DFT results

[DFT-PBE] orthorhombic Y3BaO5 in Cmcm: unit cell volume (Z = 4) = 565.2 Å³